| formula | symmetry | system | method | remark | highest-frequency Γ mode without LO–TO splitting [cm^-1] |
|---|---|---|---|---|---|
| AlGaIn₂P₃As | Cm, no. 8 | - | DFT (PBEsol) | without LO-TO splitting | 397 |
| Sn₄Cu₃ | C2/m, no. 12 | using the Au₃Sn₄ cell parameters | r2SCAN meta-GGA | without LO-TO splitting | 123 |